orthorhombic Cd8SeTe7 (Pmm2) was studied in Stillinger-Weber (force field), where its unit cell volume equals 530.3 Å³, its number of atoms in the cell equals 16 and its volume per atom equals 33.15 Å³.